Simulation summary

monoclinic CuHgInTe3 in Cm, monoclinic, n-type conduction
functional: r2SCAN with spin–orbit coupling
remark: The undoped crystal's own electrons and holes change the coefficient by 10 μV/K or more up to 10¹⁸ per cm³ at 300 K, up to 10¹⁸ at 600 K and up to 10¹⁹ at 900 K, and the second set's often at heavier doping and lower temperature too. Those values hang on the gap, and on giving electrons and holes the same relaxation time. r2SCAN usually makes a gap too narrow. HSE06 gives these bands a gap of 0.34 eV
Seebeck coefficient S at T = 600 K and doping concentration 1e+18 cm⁻³: -76 μV/K
Seebeck coefficient S at T = 600 K and doping concentration 1e+19 cm⁻³: -94 μV/K
Seebeck coefficient S at T = 600 K and doping concentration 1e+20 cm⁻³: -109 μV/K

orthorhombic Ni2W2O9 in Cmc21, orthorhombic
functional: r2SCAN+U
calculated band gap: 1.1 eV

film of rhombohedral GeSb2Te4(0001) on trigonal BaMg2Bi2(0001)
functional: r2SCAN+rVV10
W_sep: 0.43 J/m²
minimum interfacial distance: 3.01 Å

Ti4AlSi7 in I-4m2
functional: r²SCAN
unscreened Drude ħω_p: 2.53 eV
smallest eigenvalue of the unscreened plasma frequency tensor: 1.68 eV
lowest plasmon energy: 19.09 eV
solar-weighted absorptance of an optically thick sample: 46 %
daylight transmission at 10 nm thickness: 17 %
energy width ΔE of the hyperbolic window: 0.00 eV

orthorhombic TaNb3Mo3Pt in Pmmm, orthorhombic
functional: r²SCAN
volume: 17 Å³/atom

monoclinic Rb3PuO4(OH)2·H2O in P21/c, monoclinic
functional: r2SCAN+U
formation energy: -1.8 eV atom⁻¹

tetragonal Ni5GeAs in P4/mmm, tetragonal
functional: r²SCAN
shear modulus G: 65 GPa
elastic modulus (E): 175 GPa

Re2PCl13 in P21/m
functional: r2SCAN+rVV10
electron band mass: 17.00 m₀

trigonal Ga6N2P3As in P3m1, trigonal, sheared by +3% between the [1-100] and [0001] axes
functional: PBEsol
total energy per atom referenced to zero strain: 2.229 meV/atom
shearing stress: 1.352 GPa

tetragonal Ni2BiCuIn8 in P422, tetragonal
functional: PBEsol
remark: without LO-TO splitting
maximum zone-center phonon frequency (no LO-TO splitting): 194 cm⁻¹

monoclinic Ca2AlF8 in C2/m, monoclinic
functional: r²SCAN
average Bader volume per Ca atom: 11.3 Å3
average Bader volume per Al atom: 3.0 Å3
average Bader volume per F atom: 14.1 Å3

monoclinic Li2(O2)Br2 in C2/m, monoclinic
functional: r2SCAN+rVV10
m_h* along b: 0.63 m₀
m*_h,a: 0.69 m₀

YNiRuGe2 in I-4m2
functional: r²SCAN
4d-projected electron count per Y site in the occupied bands: 2.1
centre of gravity of the occupied Y 4d states with respect to the Fermi energy: -2.86 eV
3d-projected electron count per Ni site in the occupied bands: 8.8
centre of gravity of the occupied Ni 3d states with respect to the Fermi energy: -2.36 eV
4d-projected electron count per Ru site in the occupied bands: 7.5
centre of gravity of the occupied Ru 4d states with respect to the Fermi energy: -2.70 eV

orthorhombic Cu2GeSe3 in Imm2, orthorhombic, ε_biax = -0.5% in the (010) plane
functional: r²SCAN
remark: without LO-TO splitting
maximum zone-center phonon frequency (no LO-TO splitting): 271 cm⁻¹

monoclinic FePSe in P21/c, monoclinic
functional: r2SCAN with spin–orbit coupling
spin splitting of the valence band: 0.00 meV
valence-band spin-splitting strength α_v: 0.00 eV Å
CB spin splitting: 0.00 meV
CB spin-splitting coefficient α: 0.00 eV Å

trigonal KMgIrCl6 in P312, trigonal, lattice parameters set to RbMgIrCl6 values
functional: PBEsol
threshold energy for strong absorption (10 per micrometer): 4.015 eV
optical reflectivity at a wavelength of 589 nm: 12.28 %
real part of the complex refractive index at 589 nm: 2.079
optical constant k at λ = 589 nm: 0.011
real part of the complex refractive index at 193 nm: 1.674
optical constant k at λ = 193 nm: 0.976

tetragonal Cs2UO4 in I4/mmm, tetragonal, n-type conduction
functional: r2SCAN with spin–orbit coupling
remark: The undoped crystal's own electrons and holes change the coefficient by 10 μV/K or more up to 10¹⁸ per cm³ at 900 K, and the second set's often at heavier doping and lower temperature too. Those values hang on the gap, and on giving electrons and holes the same relaxation time. r2SCAN usually makes a gap too narrow. HSE06 gives these bands a gap of 3.00 eV; The electrons are so heavy that they may hop rather than move in bands, which the calculation assumes
maximum power factor per unit relaxation time (PF/τ) at room temperature: 5.6 ×10¹⁰ W/(m K² s)
maximum power factor per unit relaxation time (PF/τ) at 600 K: 9.7 ×10¹⁰ W/(m K² s)
maximum power factor per unit relaxation time (PF/τ) at 900 K: 12 ×10¹⁰ W/(m K² s)

triclinic C12H9BrN2O2S in P-1, triclinic
functional: r2SCAN+rVV10 shifted to the HSE06 gap
static refractive index n(0): 1.87
optical permittivity ε_opt: 3.51
real part of the complex refractive index at 589 nm: 1.95
double refraction at long wavelengths: 0.535
refractive-index anisotropy at 589 nm: 0.647
Abbe number: 14

monoclinic HfVO4 in P21/c, monoclinic, (001)-oriented surface, t_film = 14.6 Å
functional: vdW-DF
E_vac − E_CBM: 4.7 eV

La2Rh2O7 in Fd-3m
functional: r²SCAN
saturation magnetic polarisation J_s: 0.16 T
DOS spin polarization at E_F: -99 %

tetragonal ordered AlSb0.5As0.5 in P-4m2, tetragonal
functional: HSEsol
optical permittivity ε_opt: 9.25
lowest zone-center optical phonon frequency: 83 cm⁻¹
wavenumber of the highest vibrational mode at the Brillouin zone center with TO–LO splitting: 372 cm⁻¹

tetragonal AuSn5P4 in I4/mmm, tetragonal, (110)-oriented surface, t_film = 11.1 Å
functional: BEEF-vdW
remark: doubtful: it includes the strain energy of another functional's geometry
surface formation energy: 0.4 J/m²

RhPt2Ga2 in P-3m1
functional: SevenNet-l3i5 (machine-learned potential)
formation energy: -0.6 eV atom⁻¹

Ce3BiTe2 in P-3m1
functional: HSE06
calculated band gap: 0.0 eV